Simulation summary

Formula & Symmetry & Theory & Remark & Result \\
\hline
Ga$_2$AlN$_2$As & P3m1 & MS-PBEl & doubtful: the cell isn't fully relaxed & volume of the unit cell (Z = 2) 173.9 Å³ \\
CsRb$_2$Na$_3$Sb$_2$ & R-3m & DFT-HSE06 & - & volume of the unit cell (hexagonal axes) 1051 Å³; number of formula units Z 3 \\
AlIn$_5$As$_4$Sb$_2$ & C222 & DFT-PBEsol & - & volume of the unit cell 702.2 Å³; number of atoms in the cell 24 \\
Na4TeO5 & P-1 & r²SCAN+rVV10 & - & volume of the unit cell (Z = 2) 238.8 Å³ \\
barium diiodide & P-62m & r²SCAN+D3(BJ) & - & volume of the unit cell 378.5 Å³; number of formula units Z 3 \\
RhCu$_3$Al$_6$ & P3m1 & HSEsol & - & volume of the unit cell 146.4 Å³; number of formula units Z 1 \\
dicalcium stannate & Pbam & DFT-r2SCAN & - & volume of the unit cell (14 atoms) 182.3 Å³ \\
NaBaTaVO$_6$ & P4/nmm & DFT-r2SCAN & - & volume of the unit cell (Z = 2) 244.0 Å³ \\